AlAsSiS [P3m1] by r²SCAN+D4+SOC => effective mass of electrons 0.55 m₀